{"compound": "chalcopyrite NaPN2", "space_group": "I-42d", "method": "r²SCAN", "Na phonon band center [cm-1]": 211, "P phonon band center [cm-1]": 577, "N phonon band center [cm-1]": 632}
{"compound": "cubic Ba2GdPuO6 (barium gadolinium plutonium oxide)", "space_group": "Fm-3m, no. 225", "method": "r2SCAN+U", "maximum local spin magnetic moment μ_spin within a sphere [Bohr magnetons]": 6.82}